DFT results

1. BaAlGeH (space group No. 156): DFT (r2SCAN) 50 K vibrational entropy 13.6 J/(mol K), 100 K vibrational entropy 39.6 J/(mol K), 200 K vibrational entropy 79.6 J/(mol K), 298 K vibrational entropy 108.0 J/(mol K), 600 K vibrational entropy 165.6 J/(mol K), 1000 K vibrational entropy 212.8 J/(mol K)
2. NiPt12Zn3 (space group No. 123): DFT (r2SCAN) energy above the convex hull 2 meV/atom, cohesive energy of the solid 5.13 eV atom⁻¹, electronic density of states at the Fermi level N(EF) 0.86 per eV per atom, Sommerfeld constant without mass enhancement 32.3 mJ/(mol K²), density 18.39 g/cm^3, SOC-corrected formation energy -0.279 eV atom⁻¹
3. LaSbS (space group No. 129): r2SCAN+rVV10 energy above the convex hull 0.0 meV/atom, cohesive energy of the solid 5.21 eV atom⁻¹, electronic density of states at the Fermi level N(EF) 0.09 per eV per atom, Sommerfeld constant without mass enhancement 0.63 mJ/(mol K²), density 6.16 g/cm^3, SOC-corrected formation energy -1.848 eV atom⁻¹
4. Ba2Rh2Sb (space group No. 15): r2SCAN+rVV10 energy above the convex hull 78 meV/atom, cohesive energy of the solid 4.41 eV atom⁻¹, electronic density of states at the Fermi level N(EF) 0.20 per eV per atom, Sommerfeld constant without mass enhancement 2.30 mJ/(mol K²), density 7.71 g/cm^3, SOC-corrected formation energy -0.626 eV atom⁻¹
5. Pr2O2(CN2) (space group No. 164): DFT (r2SCAN) 50 K vibrational entropy 9.8 J/(mol K), 100 K vibrational entropy 38.5 J/(mol K), 200 K vibrational entropy 97.3 J/(mol K), 298 K vibrational entropy 144.9 J/(mol K), 600 K vibrational entropy 245.7 J/(mol K), 1000 K vibrational entropy 327.6 J/(mol K)
6. MgZrAgSn (space group Pmmm): DFT (r2SCAN) energy above the convex hull 88 meV/atom, cohesive energy of the solid 3.70 eV atom⁻¹, electronic density of states at the Fermi level N(EF) 0.37 per eV per atom, Sommerfeld constant without mass enhancement 3.52 mJ/(mol K²), density 6.94 g/cm^3, SOC-corrected formation energy -0.316 eV atom⁻¹
7. LaSc2Cu4Al (space group No. 166): DFT (r2SCAN) energy above the convex hull 87 meV/atom, cohesive energy of the solid 4.13 eV atom⁻¹, electronic density of states at the Fermi level N(EF) 0.63 per eV per atom, Sommerfeld constant without mass enhancement 11.92 mJ/(mol K²), density 5.70 g/cm^3
8. Ti4O5 (space group No. 87): r2SCAN+U Cv (T = 50 K) 10.8 J/(mol K), Cv (T = 100 K) 53.1 J/(mol K), Cv (T = 200 K) 132.3 J/(mol K), Cv (T = 298 K) 172.8 J/(mol K), Cv (T = 600 K) 209.7 J/(mol K), Cv (T = 1000 K) 218.7 J/(mol K)